With DFT-HSE06, we obtain for Sb on Si's site in amorphous Na2Si2O5 (mean over sites) (remark: this method failed its lab check; a learned potential made the glass; HSE06 spreads holes too much in silica) an effective Hubbard U in charge state 0 of -0.28 eV.
Calculations on a Cl_O center in amorphous YO (atomic ratio Y:O = 40:60) (mean value for the sites sampled) with DFT-HSE06 (remark: this method failed its lab check; a learned potential made the glass; only 1 of 6 sites gave a value) yield an effective Hubbard U in charge state 0 of -0.18 eV.